At the r²SCAN level, cubic Ge6Ni7Sc4 in No. 229 shows an interband ε2 (0.5 eV) of 66, an interband ε2 (0.75 eV) of 53, an interband ε2 (1 eV) of 33, an interband ε2 (1.25 eV) of 32, an interband ε2 (1.5 eV) of 29 and an interband ε2 (2 eV) of 16.